{"formula": "InGaAs₂ (100) [zincblende (110)] with a SrF₂ (110) overlayer", "xc": "r2SCAN+rVV10", "work of separation [J/m²]": 0.687, "minimum interfacial distance [angstrom]": 2.27, "interface dipole [eV]": -1.93}
{"formula": "BiCaO₂Cl", "sg": "P2₁/m", "xc": "r2SCAN", "bulk modulus K [GPa]": 50}
{"formula": "SrAl4O7", "sg": "C2/c", "case": "interstitial O", "xc": "r2SCAN with HSE06 band edges", "remark": "further charges may be stable", "(0/1-) defect level above the top of the valence band [eV]": 2.26, "(0/1-) defect level below the bottom of the conduction band [eV]": 3.29, "(1-/2-) defect level above the top of the valence band [eV]": 2.75, "(1-/2-) defect level below the bottom of the conduction band [eV]": 2.79}
{"formula": "HgInSeBr", "sg": "P3m1", "xc": "r2SCAN+rVV10 shifted to the HSE06 gap", "static index of refraction (electronic only)": 2.55, "optical permittivity ε_opt": 6.52, "index of refraction at 589 nm": 2.83, "double refraction at long wavelengths": 0.257, "Δn(589 nm)": 0.452, "direct absorption edge (α = 1 μm⁻¹) [eV]": 1.85}
{"formula": "Al₂ZnZr₃", "sg": "P4/mmm", "xc": "r2SCAN", "color coordinate L*": 75, "a*": 2, "b*": -1, "chroma C*": 2}
{"formula": "potassium tetrachloroaurate", "sg": "P2₁/c", "case": "holes in the valence band", "xc": "r2SCAN + spin-orbit coupling", "remark": "The undoped crystal's own electrons and holes change the coefficient by 10 μV/K or more up to 10¹⁸ per cm³ at 900 K, and the second set's often at heavier doping and lower temperature too. Those values hang on the gap, and on giving electrons and holes the same relaxation time. r2SCAN usually makes a gap too narrow. HSE06 gives these bands a gap of 2.59 eV; The holes are so heavy that they may hop rather than move in bands, which the calculation assumes", "maximum power factor per unit relaxation time (PF/τ) at 300 K [×10¹⁰ W/(m K² s)]": 4.8, "maximum power factor per unit relaxation time (PF/τ) at 600 K [×10¹⁰ W/(m K² s)]": 5.5, "maximum power factor per unit relaxation time (PF/τ) at 900 K [×10¹⁰ W/(m K² s)]": 6.2}
{"formula": "InPt₂Ge", "sg": "Pmmn", "xc": "r2SCAN", "EFG V_zz (In) [×10²¹ V/m²]": 7.13, "indium electric field gradient (EFG) asymmetry parameter": 0.85, "In NQCC (absolute value) [MHz]": 133, "highest pure quadrupole resonance frequency of indium [MHz]": 20.8, "EFG V_zz (Ge) [×10²¹ V/m²]": -2.73, "germanium electric field gradient (EFG) asymmetry parameter": 0.21}
{"formula": "PaSc₂Cs₂Te₆", "sg": "C2/m", "xc": "r2SCAN+rVV10", "number of 5p electrons per cesium atom in filled states": 6.0, "centroid of the occupied Cs 5p PDOS (E_VBM = 0) [eV]": -9.59, "number of 3d electrons per scandium atom in filled states": 1.6, "number of 6d electrons per protactinium atom in filled states": 2.5, "number of 5f electrons per protactinium atom in filled states": 1.8, "centroid of the occupied Pa 5f PDOS (E_VBM = 0) [eV]": -0.73}
{"formula": "Nb₃SiP₆O₂₄", "sg": "R3", "xc": "r2SCAN", "V/N [Å³/atom]": 13.5}
{"formula": "HgCuAgSiSe₄", "sg": "I4̄", "case": "(001)-oriented surface, top layer Ag (out of AgCu), then 2 Se, from the bulk band edges", "xc": "HSE06", "E_vac − E_CBM [eV]": 4.44}
{"formula": "In₂NbTi", "sg": "P4/mmm", "xc": "r2SCAN", "calculated VBM–CBM gap [eV]": 0.00}
{"formula": "SrVO₆P", "sg": "P2₁/c", "case": "holes in the valence band", "xc": "r2SCAN + spin-orbit coupling", "absolute Seebeck coefficient S(T = 600 K) at doping level N = 1e+18 cm⁻³ [μV K⁻¹]": 758, "absolute Seebeck coefficient S(T = 600 K) at doping level N = 1e+19 cm⁻³ [μV K⁻¹]": 560, "absolute Seebeck coefficient S(T = 600 K) at doping level N = 1e+20 cm⁻³ [μV K⁻¹]": 362, "absolute Seebeck coefficient S(T = 600 K) at doping level N = 1e+21 cm⁻³ [μV K⁻¹]": 171}
{"formula": "Mg₂Ba₃Sb₄", "sg": "C2/m", "xc": "r2SCAN+rVV10", "R at λ = 450 nm [%]": 40, "R at λ = 550 nm [%]": 36, "R at λ = 633 nm [%]": 36, "R at λ = 650 nm [%]": 35}
{"formula": "NiMnF6", "sg": "R-3", "case": "F 1s core level, reference: LiF, in space group 225", "xc": "r2SCAN", "initial-state component of the XPS chemical shift [eV]": 2.85, "final-state part of the XPS binding energy shift [eV]": -1.67}
{"formula": "Sc₂GeBr₂", "sg": "R3̄m", "case": "at 300 K", "xc": "r2SCAN+rVV10", "κ_L [W m⁻¹ K⁻¹]": 6.3, "lattice contribution to thermal conductivity in the isotopically pure limit [W m⁻¹ K⁻¹]": 6.4, "lattice thermal conductivity at a grain size of 100 nm [W m⁻¹ K⁻¹]": 4.4, "lattice thermal diffusivity α_L [mm²/s]": 4.0, "C_V [MJ/(m³ K)]": 1.59, "heat-capacity-weighted anharmonic linewidth-to-frequency ratio in percent": 1.3}
{"formula": "CsTm(SeO3)Cl2", "sg": "P21/c", "xc": "HSE06", "remark": "4f levels left out", "calculated direct gap E_g^dir [eV]": 6.03}